Calculated properties

formula; space group; method; result
Li2Mn3Co3NiGe3; No. 44; r²SCAN; "volume of the unit cell 284.6 Å³; number of formula units Z 2; volume per atom 11.86 Å³"
TaWMo2; No. 225; r²SCAN; "unit cell volume (Z = 4) 258.6 Å³; volume per atom 16.16 Å³"
strontium iodide (SrI2); No. 225; PBE; cell volume (Z = 4) 524.5 Å³
Zr5AgGa3; No. 193; r²SCAN; "unit-cell volume (18 atoms) 352.1 Å³; volume per atom 19.56 Å³"
Tl2MnGeTe4; No. 121; r²SCAN; conventional cell volume (16 atoms) 514.7 Å³
Mo3NiC3; No. 63; PBE; "unit cell volume 292.3 Å³; number of formula units Z 4"
YScInN3; No. 107; PBEsol; "conventional cell volume (Z = 2) 152.6 Å³; volume per atom 12.71 Å³"
Ni4MgIn5Sn2; No. 111; SOGGA; unit cell volume (12 atoms) 227.1 Å³